Calculated properties

1. Ba2Ca2Bi2Se (I4/mmm), electrons: r2SCAN+SOC (remark: The undoped crystal's own electrons and holes change the coefficient by 10 μV/K or more up to 10¹⁸ per cm³ at 600 K and up to 10¹⁹ at 900 K, and the second set's often at heavier doping and lower temperature too. Those values hang on the gap, and on giving electrons and holes the same relaxation time. r2SCAN usually makes a gap too narrow. HSE06 gives these bands a gap of 0.45 eV) S (300 K, doping 1e+18 cm⁻³) -332 μV K⁻¹, S (300 K, doping 1e+19 cm⁻³) -155 μV K⁻¹, S (300 K, doping 1e+20 cm⁻³) -54 μV K⁻¹
2. Ba3LaScS6 (R-3c, rhombohedral), electron transport: HSE06+SOC S (300 K, doping 1e+18 cm⁻³) -669 μV K⁻¹, S (300 K, doping 1e+19 cm⁻³) -471 μV K⁻¹, S (300 K, doping 1e+20 cm⁻³) -272 μV K⁻¹, S (300 K, doping 1e+21 cm⁻³) -74 μV K⁻¹
3. spinel ZnSc2S4, hole carriers: r2SCAN+SOC (remark: The undoped crystal's own electrons and holes change the coefficient by 10 μV/K or more up to 10¹⁸ per cm³ at 900 K, and the second set's often at heavier doping and lower temperature too. Those values hang on the gap, and on giving electrons and holes the same relaxation time. r2SCAN usually makes a gap too narrow. HSE06 gives these bands a gap of 1.53 eV) S (300 K, doping 1e+18 cm⁻³) 534 μV K⁻¹, S (300 K, doping 1e+19 cm⁻³) 339 μV K⁻¹, S (300 K, doping 1e+20 cm⁻³) 166 μV K⁻¹, S (300 K, doping 1e+21 cm⁻³) 56 μV K⁻¹
4. D024 ZrPt3 (P6_3/mmc, hexagonal), hole carriers: r2SCAN+SOC (remark: The undoped crystal's own electrons and holes change the coefficient by 10 μV/K or more up to 10²⁰ per cm³ at 300 K, up to 10²¹ at 600 K and up to 10²¹ at 900 K, and the second set's often at heavier doping and lower temperature too. Those values, of which some even have their sign reversed, hang on the overlap, and on giving electrons and holes the same relaxation time. HSE06 gives these bands no gap) S (300 K, doping 1e+18 cm⁻³) -4 μV K⁻¹, S (300 K, doping 1e+19 cm⁻³) -4 μV K⁻¹, S (300 K, doping 1e+20 cm⁻³) -4 μV K⁻¹, S (300 K, doping 1e+21 cm⁻³) 0 μV K⁻¹
5. C7H6CuIN4 (C2, monoclinic), hole carriers: HSE06+SOC (remark: The holes are so heavy that they may hop rather than move in bands, which the calculation assumes) S (300 K, doping 1e+18 cm⁻³) 674 μV K⁻¹, S (300 K, doping 1e+19 cm⁻³) 476 μV K⁻¹, S (300 K, doping 1e+20 cm⁻³) 278 μV K⁻¹, S (300 K, doping 1e+21 cm⁻³) 86 μV K⁻¹
6. BeGeN2 (I-42d), electrons: HSE06+SOC S (300 K, doping 1e+18 cm⁻³) -445 μV K⁻¹, S (300 K, doping 1e+19 cm⁻³) -253 μV K⁻¹, S (300 K, doping 1e+20 cm⁻³) -100 μV K⁻¹, S (300 K, doping 1e+21 cm⁻³) -26 μV K⁻¹
7. ordered MgSe0.75S0.25 (Pmn2_1, orthorhombic), electron transport: r2SCAN+SOC S (300 K, doping 1e+18 cm⁻³) -307 μV K⁻¹, S (300 K, doping 1e+19 cm⁻³) -131 μV K⁻¹, S (300 K, doping 1e+20 cm⁻³) -34 μV K⁻¹
8. PdSb2F12 (P-1), holes: HSE06+SOC (remark: The holes are so heavy that they may hop rather than move in bands, which the calculation assumes) S (300 K, doping 1e+18 cm⁻³) 792 μV K⁻¹, S (300 K, doping 1e+19 cm⁻³) 594 μV K⁻¹, S (300 K, doping 1e+20 cm⁻³) 395 μV K⁻¹, S (300 K, doping 1e+21 cm⁻³) 189 μV K⁻¹
9. CuInZrSe2S (Cmcm, orthorhombic), hole carriers: HSE06+SOC S (300 K, doping 1e+18 cm⁻³) 386 μV K⁻¹, S (300 K, doping 1e+19 cm⁻³) 217 μV K⁻¹, S (300 K, doping 1e+20 cm⁻³) 106 μV K⁻¹, S (300 K, doping 1e+21 cm⁻³) 17 μV K⁻¹
10. ZrS2 (R-3m, rhombohedral), hole carriers: r2SCAN+SOC (remark: The undoped crystal's own electrons and holes change the coefficient by 10 μV/K or more up to 10¹⁸ per cm³ at 900 K, and the second set's often at heavier doping and lower temperature too. Those values hang on the gap, and on giving electrons and holes the same relaxation time. r2SCAN usually makes a gap too narrow. HSE06 gives these bands a gap of 1.58 eV) S (300 K, doping 1e+18 cm⁻³) 606 μV K⁻¹, S (300 K, doping 1e+19 cm⁻³) 408 μV K⁻¹, S (300 K, doping 1e+20 cm⁻³) 210 μV K⁻¹, S (300 K, doping 1e+21 cm⁻³) 55 μV K⁻¹
11. ordered SnTe0.2S0.8 (C2/m, monoclinic), electron transport: HSE06+SOC S (300 K, doping 1e+18 cm⁻³) -47 μV K⁻¹, S (300 K, doping 1e+20 cm⁻³) -68 μV K⁻¹
12. Nd2O2S (P-3m1, trigonal), hole carriers: r2SCAN+SOC S (300 K, doping 1e+18 cm⁻³) 561 μV K⁻¹, S (300 K, doping 1e+19 cm⁻³) 366 μV K⁻¹, S (300 K, doping 1e+20 cm⁻³) 190 μV K⁻¹, S (300 K, doping 1e+21 cm⁻³) 70 μV K⁻¹
13. InAsS (P2_1/m, monoclinic), hole carriers: r2SCAN+SOC (remark: The undoped crystal's own electrons and holes change the coefficient by 10 μV/K or more up to 10²⁰ per cm³ at 300 K, up to 10²⁰ at 600 K and up to 10²⁰ at 900 K, and the second set's often at heavier doping and lower temperature too. Those values, of which some even have their sign reversed, hang on the overlap, and on giving electrons and holes the same relaxation time. r2SCAN can close a real gap. HSE06 gives these bands no gap) S (300 K, doping 1e+21 cm⁻³) 20 μV K⁻¹
14. AgAuF4 (I4/mcm, tetragonal), hole carriers: r2SCAN+SOC (remark: The undoped crystal's own electrons and holes change the coefficient by 10 μV/K or more up to 10¹⁹ per cm³ at 900 K, and the second set's often at heavier doping and lower temperature too. Those values hang on the gap, and on giving electrons and holes the same relaxation time. r2SCAN usually makes a gap too narrow. HSE06 gives these bands a gap of 2.66 eV; The holes are so heavy that they may hop rather than move in bands, which the calculation assumes) S (300 K, doping 1e+18 cm⁻³) 752 μV K⁻¹, S (300 K, doping 1e+19 cm⁻³) 553 μV K⁻¹, S (300 K, doping 1e+20 cm⁻³) 356 μV K⁻¹, S (300 K, doping 1e+21 cm⁻³) 170 μV K⁻¹
15. Li2NbO3 (C2/m, monoclinic), electron transport: r2SCAN+SOC (remark: The undoped crystal's own electrons and holes change the coefficient by 10 μV/K or more up to 10¹⁸ per cm³ at 600 K and up to 10¹⁹ at 900 K, and the second set's often at heavier doping and lower temperature too. Those values hang on the gap, and on giving electrons and holes the same relaxation time. r2SCAN usually makes a gap too narrow. HSE06 gives these bands a gap of 1.64 eV) S (300 K, doping 1e+18 cm⁻³) -648 μV K⁻¹, S (300 K, doping 1e+19 cm⁻³) -450 μV K⁻¹, S (300 K, doping 1e+20 cm⁻³) -257 μV K⁻¹, S (300 K, doping 1e+21 cm⁻³) -93 μV K⁻¹
16. 2H-SiC, electron transport: HSE06+SOC S (300 K, doping 1e+18 cm⁻³) -418 μV K⁻¹, S (300 K, doping 1e+19 cm⁻³) -226 μV K⁻¹, S (300 K, doping 1e+20 cm⁻³) -75 μV K⁻¹
17. Mg5TeSe4 (I-4m2), holes: r2SCAN+SOC S (300 K, doping 1e+18 cm⁻³) 640 μV K⁻¹, S (300 K, doping 1e+19 cm⁻³) 442 μV K⁻¹, S (300 K, doping 1e+20 cm⁻³) 247 μV K⁻¹, S (300 K, doping 1e+21 cm⁻³) 67 μV K⁻¹
18. Ag4ZrSe4 (I-42m, tetragonal), hole carriers: HSE06+SOC S (300 K, doping 1e+18 cm⁻³) 582 μV K⁻¹, S (300 K, doping 1e+19 cm⁻³) 385 μV K⁻¹, S (300 K, doping 1e+20 cm⁻³) 202 μV K⁻¹, S (300 K, doping 1e+21 cm⁻³) 77 μV K⁻¹
19. MgZnSe2 (Pna21), electrons: r2SCAN+SOC S (300 K, doping 1e+18 cm⁻³) -277 μV K⁻¹, S (300 K, doping 1e+19 cm⁻³) -109 μV K⁻¹, S (300 K, doping 1e+20 cm⁻³) -28 μV K⁻¹
20. SrTa2O3(PO4)2 (R-3m), holes: r2SCAN+SOC S (300 K, doping 1e+18 cm⁻³) 748 μV K⁻¹, S (300 K, doping 1e+19 cm⁻³) 550 μV K⁻¹, S (300 K, doping 1e+20 cm⁻³) 352 μV K⁻¹, S (300 K, doping 1e+21 cm⁻³) 153 μV K⁻¹
21. CaMg2P2 (P-3m1), electrons: HSE06+SOC S (300 K, doping 1e+18 cm⁻³) -545 μV K⁻¹, S (300 K, doping 1e+19 cm⁻³) -348 μV K⁻¹, S (300 K, doping 1e+20 cm⁻³) -164 μV K⁻¹, S (300 K, doping 1e+21 cm⁻³) -41 μV K⁻¹
22. Y4Hf3O12 (P-1), holes: HSE06+SOC (remark: The holes are so heavy that they may hop rather than move in bands, which the calculation assumes) S (300 K, doping 1e+18 cm⁻³) 742 μV K⁻¹, S (300 K, doping 1e+19 cm⁻³) 543 μV K⁻¹, S (300 K, doping 1e+20 cm⁻³) 346 μV K⁻¹, S (300 K, doping 1e+21 cm⁻³) 155 μV K⁻¹
23. Ba2SrB2S6 (C2/m, monoclinic), electron transport: HSE06+SOC S (300 K, doping 1e+18 cm⁻³) -470 μV K⁻¹, S (300 K, doping 1e+19 cm⁻³) -277 μV K⁻¹, S (300 K, doping 1e+20 cm⁻³) -118 μV K⁻¹, S (300 K, doping 1e+21 cm⁻³) -58 μV K⁻¹
24. Cu2MgSiTeSe3 (Cm, monoclinic), hole carriers: HSE06+SOC S (300 K, doping 1e+18 cm⁻³) 455 μV K⁻¹, S (300 K, doping 1e+19 cm⁻³) 266 μV K⁻¹, S (300 K, doping 1e+20 cm⁻³) 127 μV K⁻¹, S (300 K, doping 1e+21 cm⁻³) 70 μV K⁻¹